With HSE06+D3(BJ), we obtain for V2CAsP (P2/m) an energy of formation of -0.5 eV per atom.